Calculations on Al2Mg3Sc2 (space group Cmmm, No. 65) with DFT (r2SCAN) yield an interband ε2 (0.5 eV) of 56, an interband ε2 (0.75 eV) of 60, an interband ε2 (1 eV) of 60, an interband ε2 (1.25 eV) of 60, an interband ε2 (1.5 eV) of 34 and an interband ε2 (2 eV) of 21.
Calculations on Ag2Pd3Mg2 (space group R-3m, No. 166) with DFT (r2SCAN) yield an interband ε2 (0.5 eV) of 97, an interband ε2 (0.75 eV) of 37, an interband ε2 (1 eV) of 22, an interband ε2 (1.25 eV) of 16, an interband ε2 (1.5 eV) of 14 and an interband ε2 (2 eV) of 11.
With DFT (r2SCAN), we obtain for Rh5NbHf6 (space group Immm, No. 71) an interband ε2 (3 eV) of 14 and an interband ε2 (5 eV) of 13.
Calculations on Al6Ga3Ag (space group Cmc21, No. 36) with DFT (r2SCAN) yield an interband ε2 (3 eV) of 9.0 and an interband ε2 (5 eV) of 2.1.